{"compound": "MnSbSe2Cl", "space_group": "C2/m", "method": "r²SCAN+rVV10", "number of 3d electrons per manganese atom in filled states": 5.3, "mean energy of the filled manganese 3d states measured from the valence band edge [eV]": -2.82, "number of 5s electrons per antimony atom in filled states": 1.9, "mean energy of the filled antimony 5s states measured from the valence band edge [eV]": -8.52, "number of 5p electrons per antimony atom in filled states": 2.4, "number of 4p electrons per selenium atom in filled states": 4.6}
{"compound": "C3H6P2O3", "space_group": "Pmn21", "method": "r²SCAN+rVV10", "number of 2p electrons per oxygen atom in filled states": 4.7, "mean energy of the filled oxygen 2p states measured from the valence band edge [eV]": -4.04}
{"compound": "LuNi2Al3", "space_group": "P6/mmm", "method": "DFT-r2SCAN", "number of 3p electrons per aluminum atom in filled states": 2.4, "centroid of the occupied Al 3p PDOS (EF = 0) [eV]": -3.65}
{"compound": "Mn6NiPdN2", "space_group": "P4/mmm, no. 123", "method": "DFT-r2SCAN", "number of 3d electrons per manganese atom in filled states": 5.5, "centroid of the occupied Mn 3d PDOS (EF = 0) [eV]": -3.23, "number of 3d electrons per nickel atom in filled states": 8.9, "centroid of the occupied Ni 3d PDOS (EF = 0) [eV]": -1.62, "number of 4d electrons per palladium atom in filled states": 9.4, "centroid of the occupied Pd 4d PDOS (EF = 0) [eV]": -3.21}
{"compound": "CaSbSe2F", "space_group": "P4/nmm", "method": "r²SCAN+rVV10", "number of 2p electrons per fluorine atom in filled states": 5.8, "centroid of the occupied F 2p PDOS (EF = 0) [eV]": -6.23}
{"compound": "La3Rh8Bi", "space_group": "R3m, no. 160", "method": "DFT-r2SCAN", "number of 5d electrons per lanthanum atom in filled states": 2.2, "centroid of the occupied La 5d PDOS (EF = 0) [eV]": -2.61, "number of 4f electrons per lanthanum atom in filled states": 0.2, "centroid of the occupied La 4f PDOS (EF = 0) [eV]": -1.74, "number of 4d electrons per rhodium atom in filled states": 8.3, "centroid of the occupied Rh 4d PDOS (EF = 0) [eV]": -2.27}
{"compound": "strontium pyrotantalate", "space_group": "C2/m, no. 12", "method": "DFT-r2SCAN", "number of 5d electrons per tantalum atom in filled states": 2.4, "mean energy of the filled tantalum 5d states measured from the valence band edge [eV]": -2.72, "number of 2p electrons per oxygen atom in filled states": 5.0, "mean energy of the filled oxygen 2p states measured from the valence band edge [eV]": -1.56}
{"compound": "CaBi2ZrO6", "space_group": "R3, no. 146", "method": "DFT-r2SCAN", "number of 6s electrons per bismuth atom in filled states": 1.8, "mean energy of the filled bismuth 6s states measured from the valence band edge [eV]": -8.15, "number of 6p electrons per bismuth atom in filled states": 1.4, "mean energy of the filled bismuth 6p states measured from the valence band edge [eV]": -3.40, "number of 4d electrons per zirconium atom in filled states": 1.8, "mean energy of the filled zirconium 4d states measured from the valence band edge [eV]": -3.04}
{"compound": "Ba3Br2F4", "space_group": "I4/mmm, no. 139", "method": "DFT-r2SCAN", "number of 5p electrons per barium atom in filled states": 6.0, "mean energy of the filled barium 5p states measured from the valence band edge [eV]": -10.22, "number of 4p electrons per bromine atom in filled states": 5.8, "mean energy of the filled bromine 4p states measured from the valence band edge [eV]": -0.69, "number of 2p electrons per fluorine atom in filled states": 5.8, "mean energy of the filled fluorine 2p states measured from the valence band edge [eV]": -2.56}
{"compound": "RbLiPaTe4", "space_group": "P21/m, no. 11", "method": "r²SCAN+rVV10", "number of 4p electrons per rubidium atom in filled states": 6.0, "centroid of the occupied Rb 4p PDOS (EF = 0) [eV]": -11.73, "number of 6d electrons per protactinium atom in filled states": 2.9, "number of 5f electrons per protactinium atom in filled states": 1.8, "centroid of the occupied Pa 5f PDOS (EF = 0) [eV]": -1.57, "number of 5s electrons per tellurium atom in filled states": 1.7}
{"compound": "C18H30Ag6N4O18S2", "space_group": "P-1, no. 2", "method": "r²SCAN+rVV10", "number of 4d electrons per silver atom in filled states": 9.8, "mean energy of the filled silver 4d states measured from the valence band edge [eV]": -2.48, "number of 2p electrons per carbon atom in filled states": 2.5, "mean energy of the filled carbon 2p states measured from the valence band edge [eV]": -5.87, "number of 2p electrons per oxygen atom in filled states": 4.8, "mean energy of the filled oxygen 2p states measured from the valence band edge [eV]": -4.55}
{"compound": "KSrBr3", "space_group": "R-3, no. 148", "method": "r²SCAN+rVV10", "number of 3p electrons per potassium atom in filled states": 6.0, "mean energy of the filled potassium 3p states measured from the valence band edge [eV]": -11.41, "number of 4p electrons per bromine atom in filled states": 5.8, "mean energy of the filled bromine 4p states measured from the valence band edge [eV]": -0.67}
{"compound": "Fr4I3Cl", "space_group": "Cmmm", "method": "r²SCAN+rVV10", "number of 5p electrons per iodine atom in filled states": 5.7, "mean energy of the filled iodine 5p states measured from the valence band edge [eV]": -0.38, "number of 3p electrons per chlorine atom in filled states": 5.8, "mean energy of the filled chlorine 3p states measured from the valence band edge [eV]": -1.08}
{"compound": "LaIrF7", "space_group": "P21/c, no. 14", "method": "DFT-r2SCAN", "number of 2p electrons per fluorine atom in filled states": 5.5, "mean energy of the filled fluorine 2p states measured from the valence band edge [eV]": -4.36}
{"compound": "barium tellurate", "space_group": "Pbcn, no. 60", "method": "DFT-r2SCAN", "number of 2p electrons per oxygen atom in filled states": 5.1, "mean energy of the filled oxygen 2p states measured from the valence band edge [eV]": -2.13}
{"compound": "Y2ScZn3", "space_group": "P4/mmm, no. 123", "method": "DFT-r2SCAN", "number of 4d electrons per yttrium atom in filled states": 2.5, "centroid of the occupied Y 4d PDOS (EF = 0) [eV]": -1.76, "number of 3d electrons per scandium atom in filled states": 2.1, "centroid of the occupied Sc 3d PDOS (EF = 0) [eV]": -1.50, "number of 3d electrons per zinc atom in filled states": 9.9, "centroid of the occupied Zn 3d PDOS (EF = 0) [eV]": -7.20}